formula & case & method & pair binding energy for ($\mathrm{In_{Hf}}$–$\mathrm{Mg_{Hf}}$)$^{-}$ from $\mathrm{In_{Hf}}^{-}$ + $\mathrm{Mg_{Hf}}^{0}$ (energy released on pairing) [eV] & pair binding energy for ($\mathrm{In_{Hf}}$–$\mathrm{Mg_{Hf}}$)$^{3-}$ from $\mathrm{In_{Hf}}^{-}$ + $\mathrm{Mg_{Hf}}^{2-}$ (energy released on pairing) [eV] \\
\hline
monoclinic HfO$_{2}$ & In–Mg defect pair ($\mathrm{In_{Hf}}$–$\mathrm{Mg_{Hf}}$) & DFT (r2SCAN) & 0.49 & -0.32 \\